First-principles data

a dielectric-dependent hybrid with spin–orbit coupling predicts that the AgTa$_{0.25}$Nb$_{0.75}$O$_{3}$/yttrium scandate heterojunction, coherently strained to (001)-oriented SrTiO$_{3}$ (remark: this method failed a lab check: barrier for electrons) has a barrier height for electrons going from the first layer to the second layer of 3.523 eV.
r2SCAN meta-GGA gives GaAg$_{2}$BaGe (space group P4/nmm) a real relative permittivity (n² − k²) at 633 nm of -8.1 and an imaginary part of the dielectric constant at a wavelength of 633 nm of 11.